LaNi4Au (P-6m2) / DFT-r2SCAN / site moments (La) -0.07 μB